| Formula | Space group | Method | Result |
|---|---|---|---|
| tetragonal PbSrBa₂O₅ | P4̄2m | MACE-MPA-0 (machine-learned potential) | volume of the conventional unit cell (9 atoms) 188.5 Å³ |
| SrLaN2 | C2/m | hybrid DFT (HSE06) | unit cell volume 313.0 Å³; number of formula units Z 4 |
| cubic RhSbSe | P2₁3 | DFT-PBE | unit cell volume 244.9 Å³; number of atoms in the cell 12 |
| Na2PdBr5 | Cmcm | r2SCAN+rVV10 | unit cell volume (Z = 4) 926.4 Å³ |